{"compound": "TaPrO₄", "space_group": "P2₁/c, No. 14", "method": "r2SCAN meta-GGA", "rms displacement along one axis at 0 K (Pr) [Å]": 0.033, "rms displacement along one axis at 0 K (Ta) [Å]": 0.028, "rms displacement along one axis at 0 K (O) [Å]": 0.056}
{"compound": "CuRh₂Ir₂", "space_group": "Cm, No. 8", "system": "at 20 GPa", "method": "SG4", "volume [Å³/atom]": 12.6}